DFT results

| Compound | Symmetry | Theory | Result |
|---|---|---|---|
| trigonal V2TiSiC4 | P3m1 | HSE06 hybrid DFT | lowest zone-center optical phonon frequency (negative if imaginary) 111.3 1/cm |
| rhombohedral V4CH3 | R-3m | r2SCAN meta-GGA | Im ε_inter at ħω = 3 eV 18; Im ε_inter at ħω = 5 eV 7.1 |